Simulation summary

rhombohedral ThScZrP2ON in R3m
functional: r2SCAN
cell volume V (hexagonal axes, Z = 3): 366.9 Å³

monoclinic KCu2NbS4 in P2
functional: r2SCAN
cell volume V: 202.3 Å³
number of atoms in the cell: 8
volume per atom: 25.29 Å³

hexagonal ScZn5 in P6/mmm
functional: r2SCAN
cell volume V: 93.66 Å³
number of formula units Z: 1

HfSSe in P3m1
functional: LDA
cell volume V: 66.54 Å³
number of formula units Z: 1

tetragonal Rb2PdBr4 in P4/mmm
functional: PBE
cell volume V (Z = 1): 278.1 Å³

VHfS3Se in P3m1
functional: r²SCAN+D3(BJ)
cell volume V: 124.8 Å³
number of formula units Z: 1

monoclinic ordered Cd0.4Hg0.4Zn0.2S in Cm
functional: r2SCAN
cell volume V (20 atoms): 486.5 Å³

CsCrS2 in Immm
functional: r²SCAN+rVV10
cell volume V (16 atoms): 466.4 Å³
volume per atom: 29.15 Å³